BLYP gives PdAuCu2 (R3m) a unit cell volume (hexagonal axes, 12 atoms) of 184.7 Å³ and a volume per atom of 15.39 Å³.

r²SCAN predicts that intermetallic SrIr₂ (Fd3̄m, cubic) has a unit cell volume (24 atoms) of 458.3 Å³.

r²SCAN+rVV10 gives MgHgI₂ (magnesium mercury iodide) (P3̄m1, trigonal) a unit cell volume of 141.6 Å³ and a number of formula units Z of 1.

r²SCAN gives intermetallic Pd₁₄AlSn (P4/mmm, tetragonal) a unit cell volume (Z = 1) of 241.3 Å³.

r²SCAN+U gives low-temperature tetragonal La₂NiO₄ a unit cell volume (Z = 4) of 382.8 Å³.

PBEsol predicts that Ga5Al3PSb7 (Pmm2) has a unit cell volume of 442.3 Å³, a number of atoms in the cell of 16 and a volume per atom of 27.65 Å³.

PBEsol predicts that Mg₂STe (P3m1, trigonal) has a unit cell volume (4 atoms) of 110.0 Å³.

r²SCAN gives PbGe3C (Imm2) a unit cell volume of 392.9 Å³ and a number of formula units Z of 4.

PET-OMat-S+D3(BJ) (machine-learned potential) predicts that AgAuS (Cmcm) has a unit cell volume (Z = 4) of 236.3 Å³.

EAM (force field) predicts that CoCu4Al2 (R-3m) (remark: doubtful: it relaxed to a cell whose proportions differ from the given one's by over 8%) has a unit cell volume (hexagonal axes) of 274.9 Å³, a number of formula units Z of 3 and a volume per atom of 13.09 Å³.

r²SCAN gives Hf₅B₂ (hafnium boride) (P6̄m2, hexagonal) a unit cell volume (7 atoms) of 119.4 Å³.

revTPSS predicts that WMoPt2 (Pmmm) has a unit cell volume of 59.93 Å³ and a number of formula units Z of 1.